{"formula": "Sr2Bi2O5", "sg": "Pnma", "xc": "DFT (r2SCAN)", "self-trapped hole level depth [eV]": 1.18, "E_ST(h⁺) [eV]": 0.10}
{"formula": "film of tetragonal TaAs(101) on cubic BAs(111)B, lattice match 3", "xc": "r²SCAN+rVV10", "remark": "this method failed a lab check: work of separation", "W_sep [J/m2]": 2.17}